tetragonal manganese cobalt indium carbide (Mn₂CoInC) in P4/mmm by r2SCAN meta-GGA => average Bader charge of Mn 0.74 e, average Bader charge of Co 0.18 e, average Bader charge of In -0.16 e, average Bader charge of C -1.51 e
rhombohedral cesium rubidium chloride (Cs₅Rb₃Cl₈) in R3̄m by r2SCAN+rVV10 => average Bader charge of Cs 0.85 e, average Bader charge of Rb 0.86 e, average Bader charge of Cl -0.85 e
triclinic nickel tin fluoride (NiSnF₄) in P1̄ by r2SCAN+U => average Bader charge of Ni 1.50 e, average Bader charge of Sn 1.62 e, average Bader charge of F -0.78 e
triclinic C₁₈H₂₀N₄NiO₆ in P1̄ by r2SCAN+rVV10 => average Bader charge of N -1.33 e, average Bader charge of H 0.23 e, average Bader charge of Ni 1.33 e, average Bader charge of C 0.39 e, average Bader charge of O -1.26 e
CuAlOSe in P4/nmm by r2SCAN meta-GGA => average Bader charge of Cu 0.35 e, average Bader charge of Al 2.37 e, average Bader charge of O -1.77 e, average Bader charge of Se -0.95 e
monoclinic calcium indium silicide (Ca₃In₂Si₄) in C2/m by r2SCAN meta-GGA => average Bader charge of Ca 1.37 e, average Bader charge of In 0.07 e, average Bader charge of Si -1.06 e
Nb4BC2 in Cmcm by r2SCAN meta-GGA => average Bader charge of Nb 1.33 e, average Bader charge of B -1.57 e, average Bader charge of C -1.88 e
Co5ZnAl4 in P4/mmm by r2SCAN meta-GGA => average Bader charge of Co -1.64 e, average Bader charge of Zn 0.13 e, average Bader charge of Al 2.01 e
Sc3Ru2Sn in P4/mmm by r2SCAN meta-GGA => average Bader charge of Sc 1.47 e, average Bader charge of Ru -1.67 e, average Bader charge of Sn -1.07 e
tetragonal SrPtBi intermetallic in I4₁md by r2SCAN+rVV10 => average Bader charge of Sr 1.44 e, average Bader charge of Pt -1.17 e, average Bader charge of Bi -0.28 e
monoclinic barium indium protactinium sulfide (Ba₂InPaS₆) in P2₁/c by r2SCAN+rVV10 => average Bader charge of Ba 1.53 e, average Bader charge of In 1.48 e, average Bader charge of Pa 2.31 e, average Bader charge of S -1.14 e
monoclinic Ni₃Pt₂Cu₂ intermetallic in C2/m by r2SCAN meta-GGA => average Bader charge of Ni 0.25 e, average Bader charge of Pt -0.55 e, average Bader charge of Cu 0.18 e
ScPd6Cu in Fm-3m by r2SCAN meta-GGA => average Bader charge of Sc 1.66 e, average Bader charge of Pd -0.33 e, average Bader charge of Cu 0.32 e
Y3Ru2Pd in P4/mmm by r2SCAN meta-GGA => average Bader charge of Y 1.55 e, average Bader charge of Ru -1.62 e, average Bader charge of Pd -1.40 e
tetragonal zirconium nickel tin antimonide (Zr₁₀NiSnSb₄) in I422 by r2SCAN meta-GGA => average Bader charge of Zr 1.00 e, average Bader charge of Ni -1.56 e, average Bader charge of Sn -1.50 e, average Bader charge of Sb -1.73 e
monoclinic sodium platinum iridium sulfide (Na₂PtIr₂S₆) in C2/m by r2SCAN meta-GGA => average Bader charge of Na 0.87 e, average Bader charge of Pt 0.51 e, average Bader charge of Ir 0.60 e, average Bader charge of S -0.58 e
monoclinic molybdenum chromium zinc carbide (Mo₂Cr₄Zn₃C₃) in C2/c by r2SCAN meta-GGA => average Bader charge of Mo 0.92 e, average Bader charge of Cr 0.91 e, average Bader charge of Zn -0.30 e, average Bader charge of C -1.53 e
hexagonal cesium vanadium chloride (CsVCl₃) in P6₃/mmc by r2SCAN+U+rVV10 => average Bader charge of Cs 0.88 e, average Bader charge of V 1.42 e, average Bader charge of Cl -0.77 e
monoclinic palladium titanium selenide (PdTiSe₂) in P2₁/c by r2SCAN+rVV10 => average Bader charge of Pd -0.31 e, average Bader charge of Ti 1.62 e, average Bader charge of Se -0.65 e
TiCuB in Cmcm by r2SCAN meta-GGA => average Bader charge of Ti 1.49 e, average Bader charge of Cu -0.43 e, average Bader charge of B -1.06 e
monoclinic RaCoTeO₆ in C2 by r2SCAN+U => average Bader charge of Ra 1.75 e, average Bader charge of Co 1.69 e, average Bader charge of Te 3.38 e, average Bader charge of O -1.14 e
rhombohedral CaPdAgZn intermetallic in R3m by r2SCAN meta-GGA => average Bader charge of Ca 1.41 e, average Bader charge of Pd -0.96 e, average Bader charge of Ag -0.57 e, average Bader charge of Zn 0.12 e
rhombohedral GaAl₄ intermetallic in R3̄m by r2SCAN meta-GGA => average Bader charge of Ga -0.46 e, average Bader charge of Al 0.12 e
tetragonal Tl₂GeCl₄ in I4/mmm by r2SCAN+rVV10 => average Bader charge of Tl 0.78 e, average Bader charge of Ge 1.18 e, average Bader charge of Cl -0.69 e
tetragonal Cs₃Mn₂Cl₂F₅ in I4/mmm by r2SCAN+U => average Bader charge of Cs 0.88 e, average Bader charge of Mn 1.61 e, average Bader charge of Cl -0.79 e, average Bader charge of F -0.86 e
Ca2InBi4 in I4/mmm by r2SCAN+rVV10 => average Bader charge of Ca 1.38 e, average Bader charge of In -0.10 e, average Bader charge of Bi -0.66 e
triclinic Na₂Zn(SeO₄)₂·2H₂O in P1̄ by r2SCAN meta-GGA => average Bader charge of Na 0.90 e, average Bader charge of Zn 1.45 e, average Bader charge of H 0.65 e, average Bader charge of Se 2.96 e, average Bader charge of O -1.18 e
trigonal rubidium yttrium molybdenum oxide (RbYMo₂O₈) in P3̄m1 by r2SCAN meta-GGA => average Bader charge of Rb 0.90 e, average Bader charge of Y 2.34 e, average Bader charge of Mo 2.74 e, average Bader charge of O -1.09 e
Zr2Te in C2/m by r2SCAN+rVV10 => average Bader charge of Zr 0.61 e, average Bader charge of Te -1.22 e
hexagonal strontium nickel silicide (SrNi₃Si₂) in P6₃/mmc by r2SCAN meta-GGA => average Bader charge of Sr 1.36 e, average Bader charge of Ni -0.49 e, average Bader charge of Si 0.06 e
monoclinic strontium indium zirconium oxide (Sr₂InZrO₆) in P2₁/c by r2SCAN meta-GGA => average Bader charge of Sr 1.63 e, average Bader charge of In 1.97 e, average Bader charge of Zr 2.62 e, average Bader charge of O -1.31 e
Mg2SiSe4 in I-42m by r2SCAN+rVV10 => average Bader charge of Mg 1.65 e, average Bader charge of Si 2.27 e, average Bader charge of Se -1.39 e